Simulation summary

* Zr2CO (space group C2/c): DFT (r2SCAN) volume of the unit cell 404.2 Å³, number of formula units Z 8